First-principles data

hexagonal CaAgBi intermetallic [P63/mmc], holes in the valence band / r2SCAN with spin–orbit coupling (remark: The undoped crystal's own electrons and holes change the coefficient by 10 μV/K or more up to 10²⁰ per cm³ at 300 K, up to 10²⁰ at 600 K and up to 10²⁰ at 900 K, and the second set's often at heavier doping and lower temperature too. Those values, of which some even have their sign reversed, hang on the overlap, and on giving electrons and holes the same relaxation time. r2SCAN can close a real gap. HSE06 gives these bands no gap) / highest power factor over relaxation time (300 K): 1.1 ×10¹⁰ W/(m K² s) / highest power factor over relaxation time (600 K): 4.1 ×10¹⁰ W/(m K² s) / highest power factor over relaxation time (900 K): 8.6 ×10¹⁰ W/(m K² s)
orthorhombic copper platinum gallium oxide (CuPtGaO4) [Imma], holes in the valence band / HSE06 with spin–orbit coupling / highest power factor over relaxation time (300 K): 12 ×10¹⁰ W/(m K² s) / highest power factor over relaxation time (600 K): 21 ×10¹⁰ W/(m K² s) / highest power factor over relaxation time (900 K): 23 ×10¹⁰ W/(m K² s)
hexagonal molybdenum sulfide selenide (MoSeS) [P-6m2], holes in the valence band / HSE06 with spin–orbit coupling / highest power factor over relaxation time (300 K): 7.5 ×10¹⁰ W/(m K² s) / highest power factor over relaxation time (600 K): 17 ×10¹⁰ W/(m K² s) / highest power factor over relaxation time (900 K): 30 ×10¹⁰ W/(m K² s)
tetragonal Cs3SiF7 [P4/mbm], conduction-band electrons / HSE06 with spin–orbit coupling / highest power factor over relaxation time (300 K): 2.8 ×10¹⁰ W/(m K² s) / highest power factor over relaxation time (600 K): 7.6 ×10¹⁰ W/(m K² s) / highest power factor over relaxation time (900 K): 14 ×10¹⁰ W/(m K² s)
NbRhGe [Pnma], electrons / HSE06 with spin–orbit coupling / highest power factor over relaxation time (300 K): 1.2 ×10¹⁰ W/(m K² s) / highest power factor over relaxation time (600 K): 1.4 ×10¹⁰ W/(m K² s) / highest power factor over relaxation time (900 K): 0.94 ×10¹⁰ W/(m K² s)
tetragonal barium strontium titanium oxide (Ba7SrTi8O24) [I4mm], holes in the valence band / HSE06 with spin–orbit coupling / highest power factor over relaxation time (300 K): 13 ×10¹⁰ W/(m K² s) / highest power factor over relaxation time (600 K): 26 ×10¹⁰ W/(m K² s) / highest power factor over relaxation time (900 K): 36 ×10¹⁰ W/(m K² s)
tetragonal barium hafnium selenide (Ba3Hf2Se7) [I4/mmm], holes in the valence band / HSE06 with spin–orbit coupling / highest power factor over relaxation time (300 K): 10 ×10¹⁰ W/(m K² s) / highest power factor over relaxation time (600 K): 27 ×10¹⁰ W/(m K² s) / highest power factor over relaxation time (900 K): 41 ×10¹⁰ W/(m K² s)
ZnAl2O4 spinel [Fd-3m], holes / r2SCAN with spin–orbit coupling / highest power factor over relaxation time (300 K): 33 ×10¹⁰ W/(m K² s) / highest power factor over relaxation time (600 K): 66 ×10¹⁰ W/(m K² s) / highest power factor over relaxation time (900 K): 82 ×10¹⁰ W/(m K² s)
monoclinic magnesium tetraphosphide (MgP4) [P21/c], holes in the valence band / HSE06 with spin–orbit coupling / highest power factor over relaxation time (300 K): 16 ×10¹⁰ W/(m K² s) / highest power factor over relaxation time (600 K): 40 ×10¹⁰ W/(m K² s) / highest power factor over relaxation time (900 K): 60 ×10¹⁰ W/(m K² s)
β-sodium hexafluoroaluminate [Immm], holes in the valence band / r2SCAN with spin–orbit coupling / highest power factor over relaxation time (300 K): 29 ×10¹⁰ W/(m K² s) / highest power factor over relaxation time (600 K): 36 ×10¹⁰ W/(m K² s) / highest power factor over relaxation time (900 K): 35 ×10¹⁰ W/(m K² s)
Tl2SiS3 [P-1], holes / r2SCAN with spin–orbit coupling / highest power factor over relaxation time (300 K): 14 ×10¹⁰ W/(m K² s) / highest power factor over relaxation time (600 K): 31 ×10¹⁰ W/(m K² s) / highest power factor over relaxation time (900 K): 44 ×10¹⁰ W/(m K² s)
monoclinic InAsSe3 [C2/m], conduction-band electrons / HSE06 with spin–orbit coupling / highest power factor over relaxation time (300 K): 6.6 ×10¹⁰ W/(m K² s) / highest power factor over relaxation time (600 K): 18 ×10¹⁰ W/(m K² s) / highest power factor over relaxation time (900 K): 30 ×10¹⁰ W/(m K² s)